Simulation summary

Compound & Symmetry & Case & Theory & Result \\
\hline
lithium tin carbide Li4SnC4 & P-3m1 & spin-orbit: if heavy & Eliashberg theory (on r2SCAN's linear response, with PBEsol's spin-orbit correction) & r2SCAN-based isotropic Migdal–Eliashberg critical temperature corrected for spin-orbit interaction where applicable 0.0 K; anisotropic Eliashberg Tc (r2SCAN, with any spin-orbit correction) 0.4 K; electron-phonon coupling constant λ 0.33; Allen–Dynes logarithmic average frequency 26.1 meV; Sommerfeld coefficient γ (r2SCAN, SOC-corrected where applicable) 4.12 mJ/(mol K²); λep⟨(ħω)²⟩ in r²SCAN, including any correction for spin–orbit coupling 2538 meV² \\
HfTiNb2C2N2 & P4/mmm & spin-orbit: if heavy & Eliashberg theory (on r2SCAN's linear response, with PBEsol's spin-orbit correction) & r2SCAN-based isotropic Migdal–Eliashberg critical temperature corrected for spin-orbit interaction where applicable 19.1 K; anisotropic Eliashberg Tc (r2SCAN, with any spin-orbit correction) 19.5 K; r2SCAN electron-phonon coupling constant λ including any spin-orbit correction 1.18; Allen-Dynes logarithmic average frequency ωln (r2SCAN, any SOC correction included) 22.0 meV; Sommerfeld coefficient γ (r2SCAN, SOC-corrected where applicable) 15.58 mJ/(mol K²); intrinsic London penetration depth from r²SCAN, with any correction for spin-orbit coupling 43 nm \\